Task: estimate the RPBE result for rhombohedral Ca₂Ir₃Ga(0001) surface in R3̄m.
Answer: ΔE_N (RPBE) -1.08 eV